Compound	Space group	Method	Result
Cu7Al2Ga2	P-6m2	PBE	unit cell volume 150.9 Å³; number of formula units Z 1
potassium hexafluoroplatinate	P-3m1	PBE	volume of the conventional unit cell 144.7 Å³; number of atoms in the cell 9
YGa2	P6/mmm	PBE	unit cell volume (Z = 1) 63.42 Å³
Al4PAs2Sb	I-42m	r²SCAN+SOC	cell volume 379.7 Å³; number of formula units Z 2
Y3Fe4GaO12	I-42d	r²SCAN+U	cell volume (160 atoms) 1896 Å³
Si3BP5	P63/mmc	r²SCAN+rVV10	cell volume (18 atoms) 305.1 Å³; volume per atom 16.95 Å³
In3Sn	Fm-3m	PBE	unit-cell volume (16 atoms) 441.7 Å³
ScAgPb	F-43m	LDA	cell volume V 267.4 Å³; number of atoms in the cell 12
Au2Cu3	C2/m	PET-OMat-S (machine-learned potential)	unit cell volume 143.7 Å³; number of formula units Z 2
ZrSn2S3Se3	P3m1	optB88-vdW	unit cell volume 226.8 Å³; number of atoms in the cell 9; volume per atom 25.20 Å³
InGa2Al3N6	P3m1	LDA	conventional cell volume 135.7 Å³; number of formula units Z 1
Ru2CuAl6	C2/m	PBEsol	cell volume V 249.3 Å³; number of formula units Z 2
MgZn2O3	P63mc	PET-OMAD-S (machine-learned potential)	cell volume V (12 atoms) 142.1 Å³; volume per atom 11.85 Å³
RhPtZnCd	Pmmm	r2SCAN	cell volume 61.02 Å³; number of atoms in the cell 4; volume per atom 15.25 Å³
LaMgZn2Al2	P-3m1	PBEsol+D3(BJ)	unit cell volume 114.7 Å³; number of formula units Z 1
GaHCl2	C2/c	r²SCAN+rVV10	unit-cell volume 695.7 Å³; number of atoms in the cell 32